First-principles data

Task: estimate the the study of adsorption in HSE06 (starting from r2SCAN's structures) result for HfCuGe(010) [Pnma, no. 62].
Answer: HSE06 adsorption energy of O -2.555 eV